When Ta3AlN4 (space group P63/mmc, hexagonal) is calculated with PBEsol, the net magnetic moment is 0.00 μB per formula unit. We ran r²SCAN on CoSrN (space group P42/mmc, tetragonal) and found that its total spin moment per formula unit is 0.00 μB. When Ba3Zn2O5 (space group Cmce) is calculated with r²SCAN, the magnetic moment is 0.00 μB/formula unit. When HgCu2SiO4 (space group P-3m1, trigonal) is calculated with r²SCAN, the total spin moment is 0.45 μB per formula unit. When BaGe2 (barium digermanide) (space group Pnma, orthorhombic) is calculated with r2SCAN+rVV10, the net magnetic moment per formula unit is 0.00 μB. When CsGdTe4 (space group P4/nbm) is calculated with r²SCAN, the magnetic moment is 0.00 μB/formula unit. When CaPb3Se4 (space group Cmmm) is calculated with r2SCAN+rVV10, the magnetic moment per formula unit is 0.00 μB. We ran MGGAC on TiSc3O (space group Pm-3m, cubic) (remark: not the ground state) and found that its net magnetic moment is 3.46 μB/formula unit. We ran r²SCAN on GaLi (space group Fd-3m, cubic) and found that its total magnetic moment is 0.00 μB/formula unit. When Cd5TiSc4 (space group P4/mmm, tetragonal) is calculated with PBEsol+SOC (remark: another spin order may be lower), the total spin moment is 1.22 μB/formula unit. We ran r2SCAN+U on ZrNiF6 (space group R-3, rhombohedral) and found that its net moment is 0.00 μB/formula unit. We ran r2SCAN+U on VIrO3 (space group R3c, rhombohedral) and found that its net moment per formula unit is 2.0 μB.